[r²SCAN+U] LiMn3O2F3 (space group C2): unit cell volume = 430.6 Å³, number of formula units Z = 4
[MACE-MPA-0 (machine-learned potential)] W2MoSi6 (space group I4/mmm): unit cell volume (18 atoms) = 243.4 Å³
[GGA-PBE] Al2Pd3 (space group I4/mmm): unit cell volume (Z = 2) = 146.8 Å³
[HSE06] Rh4As4Te3S (space group Cm): unit cell volume (24 atoms) = 463.7 Å³
[GGA-PBEsol] Ni2CoGe (space group F-43m): unit cell volume = 175.3 Å³, number of atoms in the cell = 16
[HSE06] Ti6C (space group P-31m): unit cell volume = 109.4 Å³, number of atoms in the cell = 7
[rVV10] Hg3As2I2 (space group P-1) (remark: doubtful: it relaxed to a cell whose proportions differ from the given one's by over 8%): unit cell volume (7 atoms) = 228.9 Å³
[r²SCAN] Rb2HgSn (space group Cmcm): unit cell volume = 670.1 Å³, number of formula units Z = 4, volume per atom = 41.88 Å³
[GGA-PBE] Zn(NH2)2 (space group I-42d): unit cell volume = 293.7 Å³, number of atoms in the cell = 28
[HSE06] In2BiO2 (space group Fmmm): unit cell volume = 380.8 Å³, number of formula units Z = 4
[AM05] Pb2SSe (space group P-4m2): unit cell volume (4 atoms) = 150.7 Å³
[LDA] Ti4NbC4 (space group I4/m): unit cell volume = 198.5 Å³, number of atoms in the cell = 18
[r²SCAN] Zr2AlSi2 (space group C2/c): unit cell volume = 340.0 Å³, number of atoms in the cell = 20, volume per atom = 17.00 Å³
[EAM (force field)] Al2Cu (space group P4/mmm): unit cell volume (3 atoms) = 45.61 Å³
[GGA-PBE] HfZrTi2O8 (space group Imm2): unit cell volume = 283.4 Å³, number of atoms in the cell = 24
[rev-vdW-DF2] tetradymite-type Bi2SeTe2: unit cell volume (hexagonal axes) = 491.3 Å³, number of atoms in the cell = 15
[GGA-PBE] CaBr2 (space group Fm-3m): unit cell volume (12 atoms) = 362.4 Å³, volume per atom = 30.20 Å³
[r²SCAN] Ta3WNi2N (space group P4mm): unit cell volume = 95.41 Å³, number of atoms in the cell = 7
[MS-PBEl] SrMoFeP2 (space group I-4m2): unit cell volume (10 atoms) = 188.7 Å³, volume per atom = 18.87 Å³
[SevenNet-0 (machine-learned potential)] YTaN2O (space group Pmc21): unit cell volume (Z = 4) = 252.6 Å³
[rVV10] ZrTiTe4 (space group C2/m): unit cell volume = 356.9 Å³, number of formula units Z = 2
[GGA-PBEsol] Ti2BeN (space group Cmcm): unit cell volume = 180.6 Å³, number of atoms in the cell = 16
[MACE-MPA-0 (machine-learned potential)] FeCoMnNi (space group Pmmm): unit cell volume (4 atoms) = 46.09 Å³
[non-SCC DFTB (tight binding)] disilicon carbide (space group I-4m2): unit cell volume = 185.2 Å³, number of atoms in the cell = 12